Computed values

Crystal, Space group, Theory, Density [g/cm³], Energy above competing phases [meV/atom], Cohesive energy [eV/atom]
orthorhombic Ba2LaGaO5, Pbcm, r2SCAN meta-GGA, 6.39, -21, 5.75